Simulation summary

ordered LiBr0.75Cl0.25 [Pmn21, orthorhombic] by DFT (r2SCAN) -> shortest Li–Cl distance 2.37 Å, shortest Li–Br distance 2.52 Å